DFT results

Mg3Mn5O4(BO3)4 [#1] | r2SCAN+U | other spins edge below the valence band top 0.73 eV | other spins edge above the conduction band bottom 0.11 eV
Na2Cu(SO4)2·6H2O [#14] | r2SCAN+U | other spins edge below the valence band top 0.13 eV | other spins edge above the conduction band bottom 2.64 eV